{"compound": "CuAl₂Co", "space_group": "P4/mmm, no. 123", "method": "r2SCAN+rVV10", "cell volume V (Z = 1) [Å³]": 48.30}
{"compound": "trinickel phosphide", "space_group": "I4̄, no. 82", "method": "HSE06", "cell volume V [Å³]": 345.6, "number of atoms in the cell": 32}
{"compound": "In₃Cu₆Nb₂Ta", "space_group": "Cmmm, no. 65", "method": "PBEsol", "volume of the conventional unit cell [Å³]": 367.1, "number of atoms in the cell": 24}
{"compound": "Ga₄Ca₂Sr", "space_group": "Immm, no. 71", "method": "HSEsol", "cell volume (Z = 2) [Å³]": 360.5}
{"compound": "AgRbS", "space_group": "P6̄m2, no. 187", "method": "MS0", "volume of the conventional unit cell (Z = 1) [Å³]": 82.63}
{"compound": "AlGaAu₂O₄", "space_group": "P6̄m2, no. 187", "method": "PBEsol", "unit cell volume [Å³]": 184.1, "number of formula units Z": 2}
{"compound": "YNaPo₂", "space_group": "I4₁/amd, no. 141", "method": "r2SCAN+rVV10", "volume of the conventional unit cell (16 atoms) [Å³]": 525.8, "volume per atom [Å³]": 32.86}
{"compound": "TaNbPd3", "space_group": "Cmcm", "method": "r2SCAN", "unit-cell volume (20 atoms) [Å³]": 317.6}
{"compound": "Al₂Mg", "space_group": "Cmcm, no. 63", "method": "r2SCAN", "volume of the unit cell [Å³]": 213.7, "number of formula units Z": 4}
{"compound": "CsCl-type caesium auride", "method": "PBEsol", "volume of the unit cell [Å³]": 72.31, "number of formula units Z": 1}
{"compound": "ordered Sc₀.₄In₀.₆N", "space_group": "Imm2, no. 44", "method": "PBEsol", "volume of the conventional unit cell [Å³]": 298.5, "number of atoms in the cell": 20}
{"compound": "zavaritskite (bismuthyl fluoride)", "method": "r2SCAN+rVV10", "unit cell volume [Å³]": 85.74, "number of atoms in the cell": 6, "volume per atom [Å³]": 14.29}
{"compound": "Ga₃Hf₆Ge₆SiTe₂", "space_group": "Imm2, no. 44", "method": "r2SCAN+rVV10", "volume of the conventional unit cell (36 atoms) [Å³]": 682.2, "volume per atom [Å³]": 18.95}
{"compound": "In₄P₂AsSb", "space_group": "P1, no. 1", "method": "GFN1-xTB (tight binding)", "unit cell volume [Å³]": 228.9, "number of atoms in the cell": 8}
{"compound": "SnAg", "space_group": "P6₃/mmc, no. 194", "method": "r2SCAN", "unit cell volume (4 atoms) [Å³]": 92.67, "volume per atom [Å³]": 23.17}
{"compound": "AuGaSb", "space_group": "P4/nmm, no. 129", "method": "r2SCAN+rVV10", "cell volume [Å³]": 139.4, "number of atoms in the cell": 6}
{"compound": "ZrSi2", "space_group": "Cmcm", "method": "HSE06", "unit cell volume [Å³]": 198.6, "number of formula units Z": 4}
{"compound": "CdMg₃", "space_group": "P6₃/mmc, no. 194", "method": "PBE", "unit cell volume [Å³]": 174.4, "number of formula units Z": 2}
{"compound": "TiNbSi₂", "space_group": "Cmmm, no. 65", "method": "LDA", "conventional cell volume (Z = 2) [Å³]": 117.2, "volume per atom [Å³]": 14.65}
{"compound": "RuCuAg₂", "space_group": "P4mm, no. 99", "method": "r2SCAN", "cell volume V (Z = 1) [Å³]": 59.29}
{"compound": "ScRuGe", "space_group": "P-62m", "method": "PBEsol", "volume of the conventional unit cell (9 atoms) [Å³]": 142.0}
{"compound": "BiFeTi₃Sc₃Sb", "space_group": "P6̄2m, no. 189", "method": "r2SCAN", "conventional cell volume [Å³]": 370.0, "number of formula units Z": 2}
{"compound": "Hg₇Cd₅S₁₂", "space_group": "Pm, no. 6", "method": "PBEsol", "volume of the conventional unit cell [Å³]": 605.5, "number of atoms in the cell": 24}
{"compound": "La3Cu2", "space_group": "I4/mmm", "method": "r2SCAN", "conventional cell volume [Å³]": 269.7, "number of atoms in the cell": 10}
{"compound": "ScCoRhSi2", "space_group": "I-4m2", "method": "AM05", "unit cell volume [Å³]": 142.3, "number of formula units Z": 2}
{"compound": "Zn2TeSe", "space_group": "I-42d", "method": "PBEsol", "unit cell volume (16 atoms) [Å³]": 398.5}
{"compound": "PbCs₂F₆", "space_group": "P3̄m1, no. 164", "method": "vdW-DF3-opt2", "volume of the unit cell (Z = 1) [Å³]": 175.5}
{"compound": "YLa₂As₃", "space_group": "I4/mmm, no. 139", "method": "r2SCAN+rVV10", "unit cell volume (Z = 2) [Å³]": 334.4}
{"compound": "Ga₃BP₄", "space_group": "P4̄m2, no. 115", "method": "optB88-vdW", "volume of the unit cell (Z = 1) [Å³]": 148.0}
{"compound": "ordered Si₀.₅Ge₀.₅", "space_group": "P4̄m2, no. 115", "method": "AM05", "cell volume [Å³]": 172.1, "number of atoms in the cell": 8}
{"compound": "In₄ZnP₄S", "space_group": "R3m, no. 160", "method": "r2SCAN+rVV10", "cell volume (hexagonal axes, Z = 3) [Å³]": 732.9}
{"compound": "InZnBa₂", "space_group": "Fm3̄m, no. 225", "method": "PBEsol", "volume of the unit cell (Z = 4) [Å³]": 550.9, "volume per atom [Å³]": 34.43}